Calculations on ordered CdTe0.2S0.8 (R3m) with r2SCAN+rVV10 yield a S_vib at 50 K of 15.8 J/(mol K), a S_vib at 100 K of 33.6 J/(mol K), a S_vib at 200 K of 60.4 J/(mol K), a S_vib at 298 K of 78.4 J/(mol K), a S_vib at 600 K of 112.2 J/(mol K) and a S_vib at 1000 K of 137.4 J/(mol K). With r2SCAN meta-GGA, we obtain for SrCaCoN2 (C2/m) a S_vib at 50 K of 9.5 J/(mol K), a S_vib at 100 K of 34.5 J/(mol K), a S_vib at 200 K of 84.0 J/(mol K), a S_vib at 298 K of 122.5 J/(mol K), a S_vib at 600 K of 201.5 J/(mol K) and a S_vib at 1000 K of 263.5 J/(mol K). Calculations on MgFeCrO4 (P4122) with r2SCAN+U yield a S_vib at 50 K of 2.1 J/(mol K), a S_vib at 100 K of 14.7 J/(mol K), a S_vib at 200 K of 58.1 J/(mol K), a S_vib at 298 K of 102.2 J/(mol K), a S_vib at 600 K of 204.4 J/(mol K) and a S_vib at 1000 K of 288.4 J/(mol K). Calculations on pyrochlore Eu2Sn2O7 with r2SCAN meta-GGA yield a S_vib at 50 K of 14 J/(mol K), a S_vib at 100 K of 57 J/(mol K), a S_vib at 200 K of 150 J/(mol K), a S_vib at 298 K of 228 J/(mol K), a S_vib at 600 K of 396 J/(mol K) and a S_vib at 1000 K of 530 J/(mol K).